Computed values

| Crystal | Symmetry | System | Method | Result | observed |
|---|---|---|---|---|---|
| Cs₂Ni₃CrF₁₂ | R3̄m, rhombohedral | - | PBE+U | a 7.284 angstrom; lattice parameter c 18.32 angstrom | - |
| V₃Fe₃C | Fd3̄m, cubic | - | r²SCAN | formation energy per atom -0.21 eV per atom | - |
| HgCdTe2 | Pbam | - | r²SCAN+rVV10 | atomic volume 33.9 Å3/atom | - |
| KIrPtSb₂ | I4̄m2, tetragonal | - | r²SCAN+rVV10 | atomic volume 24.8 Å3/atom | - |
| Ru₂P₃ | P6₃/mmc, hexagonal | - | MACE-MPA-0 (machine-learned potential) | formation energy per atom -0.17 eV per atom | - |
| Co₃RhN | Pm3̄m, cubic | - | PBE | calculated density 8.99 g/cc; decomposition energy (negative if stable) 86 meV/atom; atomisation energy per atom 5.13 eV per atom; electronic density of states at the Fermi level N(EF) 1.30 per eV per atom | - |
| In₃NPAs | Imm2, orthorhombic | - | SevenNet-0 (machine-learned potential) | frequency of the lowest Γ-point optical mode (negative values denote imaginary frequencies) 39.20 1/cm | - |
| LaAlO₃ | P6̄m2, hexagonal | - | LDA | calculated bandgap energy 1.57 eV | LaAlO3 (perovskite, R-3c): band gap = 5.6 eV |
| CrFeP2 | Pmc21 | - | r²SCAN | atomic volume 12.0 Å3/atom | - |
| HfNbN2 | P-6m2 | - | PBEsol | θD from the mean sound velocity 601.7 K | - |
| beta-Li₃N | - | - | LDA | calculated smallest direct gap 2.141 eV | - |
| KNaTiO₃ | C2/c, monoclinic | neutral missing sodium atom, 36-atom cell | LDA | total spin magnetic moment of the cell 1 μB; largest atomic spin magnetic moment 0.151 μB | - |
| ZnGaON | Pmn2₁, orthorhombic | - | r²SCAN+rVV10 | maximum thickness-mode coupling k_t² for longitudinal bulk acoustic waves 3.1 %; maximum longitudinal piezoelectric coefficient d33 5.0 pC/N; maximum longitudinal piezoelectric stress coefficient 0.97 C/m2; maximum piezoelectric voltage constant g33 49.4 mV m/N; dh 0.7 pC/N; maximum shear-mode piezoelectric charge coefficient 7.9 pC/N | - |
| Th₂Te | P6₃/mmc, hexagonal | - | r²SCAN | calculated density 9.52 g/cc; decomposition energy (negative if stable) 218 meV/atom; atomisation energy per atom 5.33 eV per atom; electronic density of states at the Fermi level N(EF) 0.73 per eV per atom | - |
| Zn₃Ge₂Te₅ | P3m1, trigonal | - | r²SCAN+rVV10 | calculated density 5.84 g/cc; decomposition energy (negative if stable) 36 meV/atom; atomisation energy per atom 2.88 eV per atom | - |
| HfSe2 | - | sheet, two layers, parallel, Se over a deeper Se | PBE+D3(BJ) | bilayer binding energy 0.409 J/m^2 | - |